Simulation summary

La4P3S (space group Cmmm) was studied in r2SCAN+rVV10, where its interband ε2 (0.5 eV) equals 1.2, its interband ε2 (0.75 eV) equals 0.35, its interband ε2 (1 eV) equals 0.20, its interband ε2 (1.25 eV) equals 0.29, its interband ε2 (1.5 eV) equals 1.2 and its interband ε2 (2 eV) equals 5.2.
Within r2SCAN+rVV10, BaGaBi2 (space group P4/mmm) is found to have an interband ε2 (3 eV) of 6.8 and an interband ε2 (5 eV) of 4.8.
Within r²SCAN, Ti2RhAl (space group I4/mmm) is found to have an interband ε2 (0.5 eV) of 45, an interband ε2 (0.75 eV) of 68, an interband ε2 (1 eV) of 53, an interband ε2 (1.25 eV) of 35, an interband ε2 (1.5 eV) of 28 and an interband ε2 (2 eV) of 19.
Within r²SCAN, Mg5Au6In (space group Immm) is found to have an interband ε2 (0.5 eV) of 110, an interband ε2 (0.75 eV) of 47, an interband ε2 (1 eV) of 32, an interband ε2 (1.25 eV) of 32, an interband ε2 (1.5 eV) of 39 and an interband ε2 (2 eV) of 15.